Calculated properties

compound & symmetry & functional & result \\
\hline
trigonal Al2BeO4 & P-3m1, No. 164 & r²SCAN & unit-cell volume 114.5 Å³; number of formula units Z 2; volume per atom 8.180 Å³ \\
monoclinic LiNa5B6O12 & C2, No. 5 & r²SCAN & unit-cell volume 396.0 Å³; number of atoms in the cell 48 \\
WC-type HfS & - & PBEsol & unit-cell volume (2 atoms) 33.18 Å³; volume per atom 16.59 Å³ \\
Co2RhS4 & C2/m & r²SCAN & unit-cell volume 205.9 Å³; number of formula units Z 2 \\
hexagonal PdBaAs & P6_3/mmc, No. 194 & r2SCAN+rVV10 & unit-cell volume (6 atoms) 154.6 Å³ \\
trigonal InB2Sb3 & P3m1, No. 156 & PET-OMAD-S (machine-learned potential) & unit-cell volume (Z = 1) 133.4 Å³ \\
tetragonal In2Au4La & I4/mmm, No. 139 & PBEsol & unit-cell volume 287.9 Å³; number of formula units Z 2; volume per atom 20.57 Å³ \\
rhombohedral Sc2CF2 & R-3m, No. 166 & rVV10 & unit-cell volume (hexagonal axes, 15 atoms) 199.1 Å³ \\
Ti2CAs & P63/mmc & r²SCAN & unit-cell volume (Z = 2) 106.1 Å³ \\
orthorhombic MoW & Cmmm, No. 65 & r²SCAN & unit-cell volume 63.12 Å³; number of formula units Z 2; volume per atom 15.78 Å³ \\
delta′-LiAl3 & Pm-3m & r²SCAN & unit-cell volume 63.99 Å³; number of atoms in the cell 4 \\
trigonal ZrLiCsF6 & P312, No. 149 & SCAN0 & unit-cell volume (Z = 1) 164.0 Å³ \\